{"formula": "rhombohedral selenium hexafluoride", "sg": "#148", "xc": "the RPA on formation and cohesion (on r2SCAN's orbitals)", "RPA cohesive energy [eV/atom]": 2.62, "E_f (RPA) [eV/atom]": -1.66}